{"formula": "ZrNbVW", "sg": "F-43m", "xc": "mBEEF", "cell volume (16 atoms) [Å³]": 266.8}
{"formula": "Ge2H2Cl4", "sg": "P21/c", "xc": "r2SCAN+rVV10", "unit-cell volume (16 atoms) [Å³]": 366.9}
{"formula": "GaAlAs2", "sg": "P3m1", "xc": "SevenNet-0 (machine-learned potential)", "unit cell volume (4 atoms) [Å³]": 94.82}
{"formula": "chalcopyrite AgGaS2", "sg": "I-42d", "xc": "HSE06", "unit-cell volume (Z = 4) [Å³]": 347.6}